Computed values

Calculations on half-Heusler TaPtGa (+1% uniaxial strain along [110]) with PBEsol on HSE06 bands+SOC yield a μ_p at 300 K (isotropic average) of 249.2 cm²/(V s), a hole mobility parallel to the applied stress at 300 K of 315.7 cm²/(V s) and an average hole mobility perpendicular to the stress at 300 K of 215.9 cm²/(V s).